Computed values

LaZrO2N (Pnma) by r2SCAN -> convex hull distance ΔE_hull 19 meV atom⁻¹, cohesive energy 7.06 eV/atom, density ρ 6.51 g/cm³